Computed values

- TaMnSi (space group P-62m), (10-10) surface, ending in Ta over Si: r2SCAN perpendicular relaxation of the outermost tantalum atoms away from the slab's central plane -0.19 Å